formula; space group; case; theory; net spin moment [Bohr magnetons per atom]
Mg4CuAg3Sb4; I-4c2; -; r2SCAN; 0.0
Bi1 Eu2 Na3 Sb2 Sr1; Amm2; -; r2SCAN+rVV10; 0.0
TiAu2; I4/mmm; +2.4% biaxial strain in the (100) plane; HSE06; 0.3
F6 Na1 Pu1 Tl1; P-31c; -; r2SCAN; 0.4